At the r²SCAN level, La3Nb2N6 (space group No. 139) shows an average La vibrational frequency ωav of 118 cm⁻¹, an average Nb vibrational frequency ωav of 239 cm⁻¹ and an average N vibrational frequency ωav of 415 cm⁻¹.
At the r²SCAN level, LiIrF6 (space group No. 148) shows an average Li vibrational frequency ωav of 304 cm⁻¹, an average Ir vibrational frequency ωav of 197 cm⁻¹ and an average F vibrational frequency ωav of 318 cm⁻¹.
At the r²SCAN level, Rb2CaCd2O4 (space group No. 12) shows an average Rb vibrational frequency ωav of 91 cm⁻¹, an average Ca vibrational frequency ωav of 202 cm⁻¹, an average Cd vibrational frequency ωav of 129 cm⁻¹ and an average O vibrational frequency ωav of 333 cm⁻¹.
At the r²SCAN level, La2Pt2O5 (space group P42/m) shows an average La vibrational frequency ωav of 135 cm⁻¹, an average Pt vibrational frequency ωav of 152 cm⁻¹ and an average O vibrational frequency ωav of 434 cm⁻¹.
According to r²SCAN, CdRhF6 (space group R-3) has an average Cd vibrational frequency ωav of 122 cm⁻¹, an average Rh vibrational frequency ωav of 279 cm⁻¹ and an average F vibrational frequency ωav of 294 cm⁻¹.
At the r²SCAN level, wurtz-stannite Ag2CdGeS4 shows an average Ag vibrational frequency ωav of 68 cm⁻¹, an average Cd vibrational frequency ωav of 92 cm⁻¹, an average Ge vibrational frequency ωav of 206 cm⁻¹ and an average S vibrational frequency ωav of 252 cm⁻¹.
At the r²SCAN+U level, Mg30MnFeO32 (space group No. 47) shows an average Mg vibrational frequency ωav of 348 cm⁻¹, an average Mn vibrational frequency ωav of 225 cm⁻¹, an average Fe vibrational frequency ωav of 229 cm⁻¹ and an average O vibrational frequency ωav of 444 cm⁻¹.
According to r²SCAN, RbSbBrF3 (space group No. 2) has an average Rb vibrational frequency ωav of 74 cm⁻¹, an average Sb vibrational frequency ωav of 146 cm⁻¹, an average Br vibrational frequency ωav of 74 cm⁻¹ and an average F vibrational frequency ωav of 269 cm⁻¹.
At the r²SCAN level, Sr2C3 (space group No. 43) shows an average Sr vibrational frequency ωav of 124 cm⁻¹ and an average C vibrational frequency ωav of 603 cm⁻¹.
At the r²SCAN level, Ti3TaC4 (space group No. 65) shows an average Ti vibrational frequency ωav of 292 cm⁻¹, an average Ta vibrational frequency ωav of 162 cm⁻¹ and an average C vibrational frequency ωav of 598 cm⁻¹.
At the r²SCAN+U level, Fe2TiO5 (space group C2/c) shows an average Fe vibrational frequency ωav of 246 cm⁻¹, an average Ti vibrational frequency ωav of 281 cm⁻¹ and an average O vibrational frequency ωav of 435 cm⁻¹.
According to r²SCAN, Sb2(PO4)3 (space group No. 148) has a phonon band center of 489 cm⁻¹, a first-moment Debye temperature of 937 K, a maximum phonon gap of 304 cm⁻¹, a phonon zero-point energy EZP of 90.9 meV/atom and a constant-volume specific heat (Cv, 298 K) of 0.523 J g⁻¹ K⁻¹.
According to r²SCAN+U, BaMo3(BO3)4 (space group No. 5) has an average Ba vibrational frequency ωav of 114 cm⁻¹, an average Mo vibrational frequency ωav of 228 cm⁻¹, an average B vibrational frequency ωav of 884 cm⁻¹ and an average O vibrational frequency ωav of 498 cm⁻¹.
According to r²SCAN, defect chalcopyrite cadmium gallium sulfide has an average Cd vibrational frequency ωav of 99 cm⁻¹, an average Ga vibrational frequency ωav of 183 cm⁻¹ and an average S vibrational frequency ωav of 261 cm⁻¹.
According to r²SCAN, Ba4IrO6 (space group No. 167) has an average Ba vibrational frequency ωav of 105 cm⁻¹, an average Ir vibrational frequency ωav of 171 cm⁻¹ and an average O vibrational frequency ωav of 343 cm⁻¹.
At the r²SCAN+U level, MgInCrO4 (space group No. 91) shows an average Mg vibrational frequency ωav of 340 cm⁻¹, an average In vibrational frequency ωav of 173 cm⁻¹, an average Cr vibrational frequency ωav of 324 cm⁻¹ and an average O vibrational frequency ωav of 467 cm⁻¹.
At the r²SCAN level, Ni3Si (space group Pm-3m) shows an average Ni vibrational frequency ωav of 219 cm⁻¹ and an average Si vibrational frequency ωav of 276 cm⁻¹.
According to r²SCAN+rVV10, Sr2MgSb2 (space group Cmc21) has an average Sr vibrational frequency ωav of 103 cm⁻¹, an average Mg vibrational frequency ωav of 214 cm⁻¹ and an average Sb vibrational frequency ωav of 100 cm⁻¹.
According to r²SCAN+rVV10, wurtzite InAs (space group P63mc) has a phonon band center of 147 cm⁻¹, a first-moment Debye temperature of 281 K, a maximum phonon gap of 25 cm⁻¹, a phonon zero-point energy EZP of 27.3 meV/atom and a constant-volume specific heat (Cv, 298 K) of 0.250 J g⁻¹ K⁻¹. In the lab, InAs (zinc blende, F-43m) shows a Debye temperature of 247 K.
At the r²SCAN+rVV10 level, CsAuTe (space group No. 51) shows an average Cs vibrational frequency ωav of 53 cm⁻¹, an average Au vibrational frequency ωav of 71 cm⁻¹ and an average Te vibrational frequency ωav of 100 cm⁻¹.
According to r²SCAN, KAu(IO3)4 (space group No. 5) has an average K vibrational frequency ωav of 101 cm⁻¹, an average Au vibrational frequency ωav of 151 cm⁻¹, an average I vibrational frequency ωav of 188 cm⁻¹ and an average O vibrational frequency ωav of 413 cm⁻¹.
According to r²SCAN, Na2BeB2O5 (space group No. 15) has an average Na vibrational frequency ωav of 194 cm⁻¹, an average Be vibrational frequency ωav of 677 cm⁻¹, an average B vibrational frequency ωav of 923 cm⁻¹ and an average O vibrational frequency ωav of 526 cm⁻¹.
According to r²SCAN, AgZn2GaS4 (space group No. 121) has an average Ag vibrational frequency ωav of 77 cm⁻¹, an average Zn vibrational frequency ωav of 142 cm⁻¹, an average Ga vibrational frequency ωav of 185 cm⁻¹ and an average S vibrational frequency ωav of 272 cm⁻¹.
At the r²SCAN level, CaYP7O20 (space group No. 15) shows an average Ca vibrational frequency ωav of 229 cm⁻¹, an average Y vibrational frequency ωav of 192 cm⁻¹, an average P vibrational frequency ωav of 642 cm⁻¹ and an average O vibrational frequency ωav of 523 cm⁻¹.